Computed values

PET-OMat-S (machine-learned potential) run on TaNb3C2 [Pmn2_1] finished: unit cell volume = 170.3 Å³, number of formula units Z = 2
PBE+U run on Li2FeAlO4 [Pc] finished: unit cell volume = 175.2 Å³, number of formula units Z = 2
DFT-LDA run on CoCuAl6 [P-6m2] finished: unit cell volume (Z = 1) = 113.1 Å³, volume per atom = 14.14 Å³
r2SCAN meta-GGA run on Sc5Pt9Ge7 [P-6] finished: unit cell volume = 354.1 Å³, number of formula units Z = 1
r²SCAN+D3(BJ) run on C5H13O3P [P2_1/c] finished: unit cell volume (88 atoms) = 769.1 Å³, volume per atom = 8.740 Å³
BEEF-vdW run on VPd2Ag [Cmmm] finished: unit cell volume = 125.9 Å³, number of atoms in the cell = 8
r²SCAN+rVV10 run on calcium orthogermanate [Pbam] finished: unit cell volume (Z = 2) = 163.5 Å³
r²SCAN+rVV10 run on MgGa2Se2S2 [R-3m] finished: unit cell volume (hexagonal axes) = 471.9 Å³, number of atoms in the cell = 21
r2SCAN meta-GGA run on NaAg2InCl6 [R3] finished: unit cell volume (hexagonal axes, 30 atoms) = 728.9 Å³
PET-OMat-S (machine-learned potential) run on V2FeNi3 [P4/mmm] finished: unit cell volume (Z = 1) = 69.77 Å³
r²SCAN+rVV10 run on Ta11W5Bi [P4/nmm] finished: unit cell volume (Z = 2) = 608.6 Å³
r2SCAN meta-GGA run on V2IrB2 [P4/mbm] finished: unit cell volume (10 atoms) = 102.6 Å³
r2SCAN meta-GGA run on Ba2Zn4AlSi3 [P-4m2] finished: unit cell volume = 208.1 Å³, number of atoms in the cell = 10
r2SCAN meta-GGA run on Mg2Zr7O16 [P-1] finished: unit cell volume (50 atoms) = 585.0 Å³
GGA-PBEsol run on Cr2CN [P-6m2] finished: unit cell volume (8 atoms) = 63.51 Å³, volume per atom = 7.939 Å³
GGA-PBEsol run on TiCo [Pm-3m] finished: unit cell volume (2 atoms) = 25.43 Å³
GGA-PBEsol run on c-titanium disulfide finished: unit cell volume = 890.1 Å³, number of formula units Z = 16
r2SCAN meta-GGA run on LiCdVO4 [Cmcm] finished: unit cell volume = 343.3 Å³, number of atoms in the cell = 28
r2SCAN meta-GGA run on La2MgPtO6 [P21/c] finished: unit cell volume (Z = 2) = 249.6 Å³
r2SCAN meta-GGA run on Ti2AgAl3 [Cmmm] finished: unit cell volume = 192.3 Å³, number of atoms in the cell = 12
OFR2 run on Ga2AsBi [R3m] finished: unit cell volume (hexagonal axes, Z = 3) = 318.9 Å³
r²SCAN+rVV10 run on ε-Cu3Sn [Cmcm] finished: unit cell volume = 1106 Å³, number of atoms in the cell = 80
GGA-PBEsol run on Cd3ZnHgSeTe4 [C222] finished: unit cell volume (40 atoms) = 1253 Å³, volume per atom = 31.32 Å³
r2SCAN meta-GGA run on BaAg2GaSn [P4/nmm] finished: unit cell volume = 250.7 Å³, number of formula units Z = 2